Calculated properties

Compound & Space group & Method & Colour CIELAB (L*) & Colour CIELAB (a*) & Colour CIELAB (b*) & Colour CIELAB (C*) \\
\hline
AgCu$_6$Pd & No. 123 & r2SCAN & 85 & 1 & 9 & 9 \\
Au$_2$AgTa & No. 160 & r2SCAN & 87 & 0.00 & 12 & 12 \\
Ti$_2$CBi & No. 194 & r2SCAN & 76 & 3 & 7 & 8 \\
Ga$_2$Rh$_3$Ti & No. 123 & r2SCAN & 76 & 0.00 & 3 & 3 \\
ZnReTi$_2$ & No. 123 & r2SCAN & 75 & 3 & -5 & 6 \\
Zn$_2$Cu$_2$Ba$_3$As$_4$ & No. 164 & r2SCAN+rVV10 & 71 & -1 & 6 & 7 \\
Ni$_2$NbTe$_3$ & No. 11 & r2SCAN+rVV10 & 72 & -1 & -1 & 1 \\
Mg2HfPd3 & P4/mmm & r2SCAN & 77 & 2 & 5 & 6 \\
Zn$_2$Mg$_5$Ba & No. 71 & r2SCAN & 87 & 0.00 & 3 & 3 \\
AgRu$_2$Sc$_3$ & No. 123 & r2SCAN & 72 & 5 & 0.00 & 5 \\
GaRuSc$_2$C & No. 123 & r2SCAN & 75 & 6 & -1 & 7 \\
CaOsSi & P4/nmm & r2SCAN & 66 & 2 & 0.00 & 2 \\
NdMgCu4 & F-43m & r2SCAN & 82 & 2 & 7 & 7 \\
YZn12 & I4/mmm & r2SCAN & 85 & -3 & -4 & 5 \\
Sn$_3$SeS$_3$ & No. 11 & r2SCAN+rVV10 & 67 & 0.00 & -2 & 2 \\
AlAu$_2$La & No. 166 & r2SCAN & 75 & 3 & 2 & 4 \\
Ga$_2$InCa$_5$ & No. 140 & r2SCAN & 83 & -5 & -1 & 5 \\
ZrYSr$_2$As$_4$ & No. 10 & r2SCAN+rVV10 & 66 & -5 & 11 & 12 \\
AuPd$_3$Sr$_2$Ge$_4$ & No. 115 & r2SCAN & 84 & -2 & 16 & 17 \\
CaPd2Pt3 & P6/mmm & r2SCAN & 84 & 1 & 2 & 2 \\
Al$_7$Ca$_6$ & No. 166 & r2SCAN & 81 & 1 & 3 & 4 \\
In$_2$Sr$_6$O & No. 225 & r2SCAN & 73 & 5 & -3 & 6 \\
Ni2Cu3Au4 & C2/m & r2SCAN & 83 & 1 & 6 & 6 \\
Y5ZnSi2 & I4/mcm & r2SCAN & 72 & -1 & 6 & 6 \\